First-principles data

Within hybrid DFT (HSE06), PbAl2ZrO6 in Amm2 is found to have a unit cell volume (Z = 2) of 224.3 Å³.

Cu2Al2SeTe3 in C2 was studied in DFT (r2SCAN), where its unit cell volume equals 413.8 Å³ and its number of formula units Z equals 2.

Zr6NiZn in Pm-3 was studied in DFT (PBEsol), where its unit cell volume equals 154.4 Å³ and its number of formula units Z equals 1.

Within DFT (r2SCAN), Ti4Sb3 in I-43d is found to have a unit cell volume of 549.4 Å³ and a number of formula units Z of 4.

Within DFT-LDA, Zr3SSe5 in Cm is found to have a unit cell volume of 414.3 Å³ and a number of atoms in the cell of 18.

AgCrMo2O8 in P-3m1 was studied in r²SCAN+U, where its unit cell volume (12 atoms) equals 175.6 Å³.

Within r²SCAN+U, FePtSbO6 in P-31c is found to have a unit cell volume of 198.0 Å³ and a number of formula units Z of 2.

Within DFT (r2SCAN), Pb2ScTaO6 in R3 is found to have a unit cell volume (hexagonal axes) of 408.3 Å³, a number of atoms in the cell of 30 and a volume per atom of 13.61 Å³.

PNH3Br3 in P-1 was studied in r²SCAN+D4, where its unit cell volume equals 313.4 Å³ and its number of formula units Z equals 2.

Within PBE+D3, zinc-blende ZnS in F-43m is found to have a unit cell volume of 154.9 Å³ and a number of atoms in the cell of 8.

GaSe in Cm was studied in PET-OMAD-S+D3(BJ) (machine-learned potential), where its unit cell volume equals 182.9 Å³ and its number of atoms in the cell equals 8.

YInP2 in P4/mmm was studied in DFT (r2SCAN), where its unit cell volume (Z = 1) equals 89.14 Å³.

Within r²SCAN+rVV10, BiMg3Br3 in Pm-3m is found to have a unit cell volume (Z = 1) of 185.2 Å³.

Within r²SCAN+SOC, ThRu3B2 in P6/mmm is found to have a unit cell volume of 80.98 Å³ and a number of atoms in the cell of 6.

Within rMS-RPBEl, Ti4In3 in P6/mmm is found to have a unit cell volume of 134.7 Å³ and a number of atoms in the cell of 7.

LaRh3B2 in P6/mmm was studied in SevenNet-0 (machine-learned potential), where its unit cell volume (6 atoms) equals 83.55 Å³ and its volume per atom equals 13.93 Å³.

Ba2Zn2OSe2F2 in I4/mmm was studied in optB88-vdW, where its unit cell volume equals 349.3 Å³ and its number of formula units Z equals 2.

Within SevenNet-l3i5 (machine-learned potential), KNa2AsO4 in I-42m is found to have a unit cell volume (16 atoms) of 253.4 Å³ and a volume per atom of 15.84 Å³.

Within hybrid DFT (HSE06), RbBa2TaO5 in Immm is found to have a unit cell volume of 319.2 Å³, a number of atoms in the cell of 18 and a volume per atom of 17.73 Å³.

Within DFT-LDA, YIn4As5 in I-4m2 is found to have a unit cell volume (Z = 2) of 570.8 Å³ and a volume per atom of 28.54 Å³.

RbNbO3 in P63/mmc was studied in DFT (r2SCAN), where its unit cell volume (Z = 4) equals 297.8 Å³.

Within revTPSS, InVO4 in Cmcm is found to have a unit cell volume (Z = 4) of 331.2 Å³.

CoAl in P-6m2 was studied in MACE-MPA-0 (machine-learned potential), where its unit cell volume (2 atoms) equals 24.26 Å³ and its volume per atom equals 12.13 Å³.

ZrHfSiO6 in P2 was studied in DFT (PBE), where its unit cell volume equals 189.0 Å³, its number of atoms in the cell equals 9 and its volume per atom equals 21.00 Å³.